Calculated properties

Sn2Ge3SSe4 (R3m) (+1.2% biaxial strain in the (10-10) plane) was studied in r2SCAN meta-GGA, where its volume equals 25 Å³ per atom. Sn₂Pt₂Ba (#11) was studied in r2SCAN meta-GGA, where its mean Bader basin volume (Ba) equals 25.3 Å³, its mean Bader basin volume (Pt) equals 26.6 Å³ and its mean Bader basin volume (Sn) equals 21.4 Å³. ordered Ba₀.₅Ca₀.₅PtGa₂ (#38) was studied in r2SCAN meta-GGA, where its states at the Fermi level equals 0.43 per eV per atom. Holes in ordered CuBSe₁.₅S₀.₅ (#5) was studied in r²SCAN with spin–orbit coupling, where its Seebeck coefficient at 900 K (doping 1e+18 per cm³) equals 666 μV/K, its Seebeck coefficient at 900 K (doping 1e+19 per cm³) equals 469 μV/K, its Seebeck coefficient at 900 K (doping 1e+20 per cm³) equals 284 μV/K and its Seebeck coefficient at 900 K (doping 1e+21 per cm³) equals 147 μV/K. A Se-on-O antisite defect (SeO) in Mg₂OSe (#59) (under the most favorable growth conditions for the defect) was studied in r²SCAN with HSE06 band edges, where its formation energy with Fermi level in mid gap equals 2.15 eV. Within r2SCAN meta-GGA, zinc-blende BeS (F-43m) is found to have a volume of 14 Å³ per atom. SnPdS (#198) (temperature: 600, bands: hse06, carriers: holes, doping: 19) was studied in strained cells' levels (r²SCAN, without spin-orbit coupling), where its holes' deformation potential equals 2.2 eV. Within r2SCAN meta-GGA, ordered GaAs₀.₇₅P₀.₂₅ (#215) is found to have a largest shear thickness coupling k2 of 0.7 %, a largest clamped film e31f of 0.22 C/m² and a largest harvesting figure of 0.4 GPa.